Simulation summary

Calculations on Ge3As4 in P-43m, #215 with PBE yield a volume of the unit cell of 168.3 Å³ and a number of formula units Z of 1.